Simulation summary

Formula, Symmetry, Case, Method, Remark, Result
VZn2N3, "Cmc21, no. 36", N self-interstitial, r²SCAN with HSE06 band edges, -, zero phonon line (hole capture at charge 0) 1.43 eV; relaxation energy (hole capture at charge 0) 0.62 eV; emission peak if radiative (hole capture at charge 0) 0.81 eV; emission width at 300 K (hole capture at charge 0) 0.55 eV
Bi6HfO16P2, "C2, no. 5", "Hf-on-Bi antisite defect, Wyckoff 4c, x = 0.17, y = 0.5, z = 0.68", r²SCAN with HSE06 band edges, further charges may be stable, zero phonon line (hole capture at charge 0) 3.76 eV; relaxation energy (hole capture at charge 0) 1.46 eV; mean phonon energy (hole capture at charge 0) 36 meV; lower bound on the Huang Rhys factor (hole capture at charge 0) 40.4; classical barrier to nonradiative capture (hole capture at charge 0) 0.90 eV; emission peak if radiative (hole capture at charge 0) 2.30 eV